{"formula": "MnGa₂", "sg": "P4/mmm", "xc": "PBE", "cell volume V [Å³]": 45.60, "number of formula units Z": 1}
{"formula": "hexagonal close-packed Na", "xc": "PET-OMAD-S (machine-learned potential)", "conventional cell volume [Å³]": 72.84, "number of atoms in the cell": 2}
{"formula": "NaTl₂RuF₆", "sg": "Fm-3m", "xc": "r²SCAN", "volume of the unit cell (40 atoms) [Å³]": 616.8}
{"formula": "MgPb₅SSe₅", "sg": "P2/m", "xc": "PBEsol", "conventional cell volume [Å³]": 319.9, "number of atoms in the cell": 12}
{"formula": "Al₈C₂S₇O", "sg": "Cm", "xc": "MACE-MPA-0 (machine-learned potential)", "cell volume [Å³]": 683.3, "number of atoms in the cell": 36}
{"formula": "LiAuIn₂", "sg": "Fm-3m", "xc": "r2SCAN+rVV10", "unit cell volume (Z = 4) [Å³]": 305.8, "volume per atom [Å³]": 19.11}
{"formula": "CsCl-type IrGa", "xc": "PET-MAD-S 1.6 (machine-learned potential)", "volume of the conventional unit cell [Å³]": 27.63, "number of formula units Z": 1, "volume per atom [Å³]": 13.82}
{"formula": "W₇Mo", "sg": "P-4m2", "xc": "EAM (force field)", "volume of the unit cell [Å³]": 132.9, "number of formula units Z": 1}
{"formula": "Rb2RhCo2S4", "sg": "Fmmm", "xc": "r²SCAN", "unit cell volume (Z = 4) [Å³]": 817.5}
{"formula": "In₄AlP₄Sb", "sg": "Imm2", "xc": "HSE06", "unit cell volume (20 atoms) [Å³]": 523.3}
{"formula": "LiMg2Ag3", "sg": "P-3m1", "xc": "r²SCAN", "volume of the unit cell [Å³]": 103.6, "number of atoms in the cell": 6, "volume per atom [Å³]": 17.26}
{"formula": "GaAlNAs", "sg": "P3m1", "xc": "PET-OMat-S (machine-learned potential)", "volume of the unit cell (4 atoms) [Å³]": 68.20}